First-principles data

- In₂Al₄P₃Bi₃ (P3m1, trigonal): DFT-LDA calculated band gap 0.0 eV
- RbKSeO₃ (P3̄m1, trigonal): HSE calculated band gap 5.7 eV
- CsLaCo₂Br₈ (R3̄, rhombohedral): HSE calculated band gap 3.7 eV
- Sr2AgAu6Zn (C2/m): r²SCAN calculated band gap 0.0 eV
- S2O5F2 (P-421c): HSE calculated band gap 8.1 eV
- InGaPAs (P3m1, trigonal): WC calculated band gap 0.0 eV
- MgFe₃O(PO₄)₃ (P2₁/m, monoclinic): HSE calculated band gap 3.3 eV
- GaBP₂ (P3m1, trigonal): HSE calculated band gap 1.1 eV